| compound | symmetry | theory | result |
|---|---|---|---|
| SrLuSi4N7 | P63mc | r2SCAN | average Sr Bader charge 1.57 e; average Lu Bader charge 2.13 e; average Si Bader charge 3.15 e; average N Bader charge -2.33 e |
| AcH2I3 | C2/m | r2SCAN+rVV10 | average Ac Bader charge 2.06 e; average H Bader charge -0.01 e; average I Bader charge -0.68 e |
| CaIrIn2Al2 | Pmma | r2SCAN | average Ca Bader charge 1.36 e; average Ir Bader charge -3.56 e; average In Bader charge -0.27 e; average Al Bader charge 1.37 e |
| Sc4Pt3Zn | R-3m | r2SCAN | average Sc Bader charge 1.64 e; average Pt Bader charge -1.96 e; average Zn Bader charge -0.67 e |
| Fe2RhO6 | P42/mnm | r2SCAN+U | average Fe Bader charge 2.00 e; average Rh Bader charge 1.88 e; average O Bader charge -0.98 e |
| C4H8Br2N4 | P21/c | r2SCAN+rVV10 | average C Bader charge 0.61 e; average H Bader charge 0.22 e; average N Bader charge -0.83 e; average Br Bader charge -0.46 e |
| Ti2InC | R-3m | r2SCAN | average Ti Bader charge 1.48 e; average In Bader charge -0.84 e; average C Bader charge -2.13 e |
| ordered NiGe0.25Si0.75 | Pm | r2SCAN | average Ni Bader charge -0.42 e; average Ge Bader charge 0.18 e; average Si Bader charge 0.49 e |